DFT results

[r2SCAN] monoclinic Zr8C4N3 (C2/m), neutral N vacancy defect: change of the net moment by a vacancy = 0.00 μB
[r2SCAN] double perovskite IrFeCa2O6, neutral O vacancy defect: change of the net moment by a vacancy = 0.05 μB
[r2SCAN] orthorhombic ZrSm2PbO7 (Imma), neutral O vacancy defect (remark: 4f moments left out): change of the net moment by a vacancy = 0.00 μB